r2SCAN gives La4SiO2 (space group I4/mmm) a volume of the unit cell (14 atoms) of 305.8 Å³.
r2SCAN gives ScW4B (space group Cmcm) a volume of the conventional unit cell of 1103 Å³, a number of atoms in the cell of 72 and a volume per atom of 15.32 Å³.
PET-OMat-S (machine-learned potential) gives MgGeSi2P4 (space group I-4) a unit cell volume (16 atoms) of 335.3 Å³.
MACE-MPA-0 (machine-learned potential) gives CuGaW2O8 (space group C2/c) a cell volume (48 atoms) of 548.1 Å³.